Simulation summary

Crystal  Space group  Case  Method  Remark  Result  experiment
ZnSnSbAs  Cc  -  r2SCAN+rVV10  -  heat capacity Cv at 50 K 37.6 J/(mol K); heat capacity Cv at 100 K 69.6 J/(mol K); heat capacity Cv at 200 K 90.0 J/(mol K); heat capacity Cv at 298 K 95.2 J/(mol K); heat capacity Cv at 600 K 98.4 J/(mol K); heat capacity Cv at 1000 K 99.2 J/(mol K)  -
In₄Pt₁₃Sc₆  No. 229  -  r²SCAN  -  E_hull 134 meV/atom; crystal binding energy relative to isolated atoms 5.62 eV/atom; DOS(EF) 0.53 per eV per atom; bare Sommerfeld coefficient 28.8 mJ/(mol K²); volumetric mass density 12.81 g/cm^3; E_form (SOC) -0.908 eV/atom  -
Ni₈As₂P  No. 71  -  r²SCAN  -  E_hull 89 meV/atom; crystal binding energy relative to isolated atoms 4.42 eV/atom; DOS(EF) 0.58 per eV per atom; bare Sommerfeld coefficient 15.0 mJ/(mol K²); volumetric mass density 8.60 g/cm^3  -
LaCu2Ag  Cmcm  -  r²SCAN  -  E_hull 41 meV/atom; crystal binding energy relative to isolated atoms 3.81 eV/atom; DOS(EF) 0.47 per eV per atom; bare Sommerfeld coefficient 4.48 mJ/(mol K²); volumetric mass density 7.66 g/cm^3  -
Re₂GdBa₃O₉  No. 194  -  r²SCAN  -  E_hull 10 meV/atom; crystal binding energy relative to isolated atoms 6.08 eV/atom; DOS(EF) 0.34 per eV per atom; bare Sommerfeld coefficient 11.9 mJ/(mol K²); volumetric mass density 8.07 g/cm^3; E_form (SOC) -2.685 eV/atom  -
chalcopyrite magnesium germanium arsenide (MgGeAs2)  -  -  first-order quasi-harmonic phonons in HSE06 (with r2SCAN's k-mesh correction)  -  B_Reuss at room temperature from HSE06 58.4 GPa; average linear CTE (300–1000 K, HSE06) 5.8 10⁻⁶/K; αL (directional avg., 300 K, HSE06) 5.2 10⁻⁶/K; mode-averaged Gruneisen parameter ⟨γ⟩ from HSE06 at room temperature 0.59; isobaric molar heat capacity at room temperature using the HSE06 hybrid functional 92.0 J/(mol K); HSE06 thermal pressure coefficient at room temperature 0.91 MPa/K  -
IrAgBr₆  No. 12  -  r2SCAN+rVV10  -  E_hull 69 meV/atom; crystal binding energy relative to isolated atoms 2.70 eV/atom; DOS(EF) 0.51 per eV per atom; bare Sommerfeld coefficient 9.52 mJ/(mol K²); volumetric mass density 5.47 g/cm^3; E_form (SOC) -0.250 eV/atom  -
Au₄Ag₂Sb  No. 139  -  r²SCAN  -  E_hull 125 meV/atom; crystal binding energy relative to isolated atoms 3.08 eV/atom; DOS(EF) 0.34 per eV per atom; bare Sommerfeld coefficient 5.60 mJ/(mol K²); volumetric mass density 13.84 g/cm^3; E_form (SOC) 0.067 eV/atom  -
RuCr₄Ta₅  No. 123  -  r²SCAN  -  E_hull 69 meV/atom; crystal binding energy relative to isolated atoms 6.07 eV/atom; DOS(EF) 0.58 per eV per atom; bare Sommerfeld coefficient 13.8 mJ/(mol K²); volumetric mass density 13.47 g/cm^3; E_form (SOC) -0.080 eV/atom  -
MoTa₅Ti₂  No. 139  -  PBEsol+DMFT  -  γ 32.496 mJ/(mol K²)  -
ScBaSb  No. 129  -  r2SCAN+rVV10  -  E_hull 62 meV/atom; crystal binding energy relative to isolated atoms 4.06 eV/atom; DOS(EF) 0.57 per eV per atom; bare Sommerfeld coefficient 4.02 mJ/(mol K²); volumetric mass density 5.15 g/cm^3; E_form (SOC) -0.978 eV/atom  -
dicalcium plumbide (Ca₂Pb)  No. 62  -  r²SCAN  -  heat capacity Cv at 50 K 34.8 J/(mol K); heat capacity Cv at 100 K 57.9 J/(mol K); heat capacity Cv at 200 K 69.9 J/(mol K); heat capacity Cv at 298 K 72.6 J/(mol K); heat capacity Cv at 600 K 74.1 J/(mol K); heat capacity Cv at 1000 K 74.7 J/(mol K)  -
Cu₂Sb with 5/16 of the Cu sublattice occupied by Zn and 2/8 of the Sb sublattice by In  -  -  r²SCAN  it fails the test of stability  excess volume relative to the pure elements -7.47 %; formation enthalpy ΔHf 0.0162 eV/atom; signed distance to the convex hull of competing phases (negative if stable) 0.103 eV/atom  -
MnScSi  No. 189  -  r²SCAN  -  E_hull 8 meV/atom; crystal binding energy relative to isolated atoms 4.65 eV/atom; DOS(EF) 0.56 per eV per atom; bare Sommerfeld coefficient 3.96 mJ/(mol K²); volumetric mass density 4.30 g/cm^3  density = 4.44 g/cm³ (Fe2P type, X-ray density, X-ray diffraction)
amorphous Si92Ca8 oxynitride with 76% N  -  -  r2SCAN+rVV10  a learned potential made the glass  vibrational contribution to the entropy at room temperature 1.36 k_B per atom; zero-point vibrational energy 107 meV/atom  -
AsTe  No. 2  -  r2SCAN+rVV10  -  vibrational entropy S_vib at T = 50 K 21.0 J/(mol K); vibrational entropy S_vib at T = 100 K 42.6 J/(mol K); vibrational entropy S_vib at T = 200 K 72.0 J/(mol K); vibrational entropy S_vib at T = 298 K 90.8 J/(mol K); vibrational entropy S_vib at T = 600 K 125.0 J/(mol K); vibrational entropy S_vib at T = 1000 K 150.2 J/(mol K)  -
TiIr₄Ta₃  No. 123  -  PBEsol+DMFT  -  γ 14.304 mJ/(mol K²)  -
ZrPTe  Immm  -  r²SCAN  -  E_hull 19 meV/atom; crystal binding energy relative to isolated atoms 4.85 eV/atom; DOS(EF) 0.08 per eV per atom; bare Sommerfeld coefficient 0.54 mJ/(mol K²); volumetric mass density 5.92 g/cm^3; E_form (SOC) -1.062 eV/atom  -
MoTiAs  No. 189  -  PBEsol+DMFT  -  γ 2.460 mJ/(mol K²)  -
Al₁₅YEr₄  No. 166  -  r²SCAN  -  E_hull 3 meV/atom; DOS(EF) 0.28 per eV per atom; bare Sommerfeld coefficient 13.0 mJ/(mol K²); volumetric mass density 5.13 g/cm^3  -
CoNi12Al3  P4/mmm  -  r²SCAN  -  E_hull 6 meV/atom; crystal binding energy relative to isolated atoms 4.77 eV/atom; DOS(EF) 0.58 per eV per atom; bare Sommerfeld coefficient 21.9 mJ/(mol K²); volumetric mass density 8.05 g/cm^3  -
RbMoTeO6  P312  -  PBEsol+DMFT  -  γ 8.046 mJ/(mol K²)  -
PdNb  No. 123  -  r²SCAN  -  E_hull 36 meV/atom; crystal binding energy relative to isolated atoms 5.57 eV/atom; DOS(EF) 0.79 per eV per atom; bare Sommerfeld coefficient 3.74 mJ/(mol K²); volumetric mass density 10.28 g/cm^3  -
Co₂NdB₂ (100) surface  No. 139  3.5 Å thick  PBEsol+DMFT  -  γ 53.80 mJ/(mol K²)  -
Ga₂Pd  No. 64  -  r²SCAN  -  E_hull 36 meV/atom; crystal binding energy relative to isolated atoms 3.68 eV/atom; DOS(EF) 0.31 per eV per atom; bare Sommerfeld coefficient 2.16 mJ/(mol K²); volumetric mass density 8.11 g/cm^3  -
nickel orthosilicate olivine (Ni2SiO4)  -  -  r2SCAN+U  -  vibrational entropy S_vib at T = 50 K 3.5 J/(mol K); vibrational entropy S_vib at T = 100 K 19.6 J/(mol K); vibrational entropy S_vib at T = 200 K 65.8 J/(mol K); vibrational entropy S_vib at T = 298 K 108.5 J/(mol K); vibrational entropy S_vib at T = 600 K 207.2 J/(mol K); vibrational entropy S_vib at T = 1000 K 290.5 J/(mol K)  standard entropy = 128.1 J/(mol K) (olivine, 298 K)
Sb₅Se  No. 44  -  r2SCAN+rVV10  -  E_hull 96 meV/atom; crystal binding energy relative to isolated atoms 2.76 eV/atom; DOS(EF) 0.50 per eV per atom; bare Sommerfeld coefficient 7.02 mJ/(mol K²); volumetric mass density 6.56 g/cm^3; E_form (SOC) 0.015 eV/atom  -
NiWP  No. 189  -  PBEsol+DMFT  -  γ 6.498 mJ/(mol K²)  -
Al₃Hf₄Y₂N₃  No. 15  -  r²SCAN  -  E_hull 24 meV/atom; crystal binding energy relative to isolated atoms 6.12 eV/atom; DOS(EF) 0.38 per eV per atom; bare Sommerfeld coefficient 10.6 mJ/(mol K²); volumetric mass density 8.40 g/cm^3; E_form (SOC) -1.219 eV/atom  -
NbTa₂Ge₂ (100) surface  No. 127  3.4 Å thick  PBEsol+DMFT  -  γ 16.890 mJ/(mol K²)  -
Rb2K2BeAs2  R-3m  -  r2SCAN+rVV10  -  heat capacity Cv at 50 K 92.4 J/(mol K); heat capacity Cv at 100 K 132.3 J/(mol K); heat capacity Cv at 200 K 155.4 J/(mol K); heat capacity Cv at 298 K 163.8 J/(mol K); heat capacity Cv at 600 K 170.8 J/(mol K); heat capacity Cv at 1000 K 172.9 J/(mol K)  -
SrBi2O4  I41  -  r²SCAN  -  heat capacity Cv at 50 K 49.7 J/(mol K); heat capacity Cv at 100 K 88.2 J/(mol K); heat capacity Cv at 200 K 131.6 J/(mol K); heat capacity Cv at 298 K 151.2 J/(mol K); heat capacity Cv at 600 K 168.0 J/(mol K); heat capacity Cv at 1000 K 172.2 J/(mol K)  SrBi2O4 (C2/m): heat capacity = 155.6 J/(mol K) (298.15 K)